{"formula": "stannite Cu2MnGeSe4", "xc": "r²SCAN", "remark": "other calculations of this phase find no net moment", "total spin moment [μB per formula unit]": 5.00}
{"formula": "Fr2Ba2SbAs", "sg": "No. 51", "xc": "r²SCAN", "total spin moment [μB per formula unit]": 0.00}
{"formula": "Pd4B (palladium boride)", "sg": "No. 15", "xc": "r²SCAN", "total spin moment [μB per formula unit]": 0.00}
{"formula": "Sc2V3Sb4 (scandium vanadium antimonide)", "sg": "No. 11", "xc": "r2SCAN+rVV10", "total spin moment [μB per formula unit]": 0.00}
{"formula": "TiHf2NbO8 (titanium hafnium niobium oxide)", "sg": "No. 3", "xc": "PBE", "remark": "another spin order may be lower", "total spin moment [μB per formula unit]": 0.79}
{"formula": "BaPtRhO6 (barium platinum rhodium oxide)", "sg": "No. 149", "xc": "r²SCAN", "total spin moment [μB per formula unit]": 0.00}
{"formula": "CuCrSnSe4", "sg": "Imma", "xc": "PBEsol", "remark": "other calculations of this phase find no net moment", "total spin moment [μB per formula unit]": 2.93}
{"formula": "NaFe2F6 (sodium iron fluoride)", "sg": "No. 163", "xc": "r2SCAN+U", "remark": "the magnetic order is undecided", "total spin moment [μB per formula unit]": 0.00}
{"formula": "Ba2Nb7H2O8", "sg": "I4/mmm", "xc": "r²SCAN", "total spin moment [μB per formula unit]": 0.00}
{"formula": "SrBaMn2O5 (strontium barium manganese oxide)", "sg": "No. 47", "xc": "revPBE", "remark": "another spin order may be lower", "total spin moment [μB per formula unit]": 6.99}
{"formula": "K3Fe2O4 (potassium iron oxide)", "sg": "No. 43", "xc": "PBE+U", "total spin moment [μB per formula unit]": 0.00}
{"formula": "Co3NiB2 (cobalt nickel boride)", "sg": "No. 42", "xc": "PBEsol", "remark": "other calculations of this phase find no net moment", "total spin moment [μB per formula unit]": 2.66}